First-principles data

Cu4CaP2 in P4_2/mnm, no. 136 was studied in PBEsol, where its cell volume per atom equals 13.8 Å3/atom.
HfNi3Ga2 in P63/mmc was studied in r²SCAN, where its magnitude of the Ga quadrupole coupling constant equals 21.2 MHz and its Ga NQR frequency ν_NQR (highest line) equals 10.6 MHz.
Within WC, a neutral missing calcium atom in a sheet of MnCaCl6 (32-atom cell) is found to have a workfunction of 7.24 eV.
W2Gd2O9 in P2_1/c, no. 14 (at 600 K) was studied in r²SCAN, where its lattice thermal conductivity (k_L) equals 1.7 W/(m·K), its isotopically pure lattice thermal conductivity equals 1.8 W/(m·K), its lattice thermal conductivity at a grain size of 100 nm equals 1.6 W/(m·K), its thermal diffusivity α (lattice only) equals 0.57 mm²/s, its constant-volume heat capacity equals 3.07 MJ/(m³ K) and its heat-capacity-weighted relative anharmonic linewidth (% of phonon frequency) equals 5.4.